{"formula": "HfSiO4", "sg": "I41/amd", "case": "Si vacancy", "xc": "HSE06", "remark": "v_Si(+2) can rearrange into a lower defect; the host may rearrange around v_Si(+2); v_Si can rearrange into a lower defect; shallow levels aren't counted", "upper limit of the stable charge-state range [e]": 2}
{"formula": "C", "sg": "Fd-3m", "case": "N on C's site next to S on C's site", "xc": "HSE06", "remark": "shallow levels aren't counted", "upper limit of the stable charge-state range [e]": 2}
{"formula": "α-quartz SiO2", "sg": "P3221", "case": "vacancy of Si next to interstitial H", "xc": "HSE06", "remark": "shallow levels aren't counted", "upper limit of the stable charge-state range [e]": 1}
{"formula": "baddeleyite-type HfO2", "case": "substitutional sulfur on the oxygen site paired with a copper interstitial", "xc": "HSE06", "remark": "the host may rearrange around S_O–Cu_i(+8); S_O–Cu_i(+8) may not be converged; a level of S_O–Cu_i may be missing; shallow levels aren't counted", "upper limit of the stable charge-state range [e]": 8}
{"formula": "hafnium zirconium oxide HfZrO4", "sg": "Pc", "case": "substitutional strontium on the hafnium site paired with substitutional yttrium on the zirconium site, an ordered alloy", "xc": "HSE06", "remark": "the host may rearrange around Sr_Hf–Y_Zr(+1); shallow levels aren't counted", "upper limit of the stable charge-state range [e]": 1}
{"formula": "β-Ga2O3", "sg": "C2/m", "case": "Al on Ga's site next to Li on Ga's site", "xc": "HSE06", "remark": "shallow levels aren't counted", "upper limit of the stable charge-state range [e]": 1, "lowest stable charge state [e]": -2}
{"formula": "h-BN", "case": "substitutional beryllium on the boron site paired with a hydrogen interstitial", "xc": "HSE06", "remark": "shallow levels aren't counted", "upper limit of the stable charge-state range [e]": 0, "lowest stable charge state [e]": -2}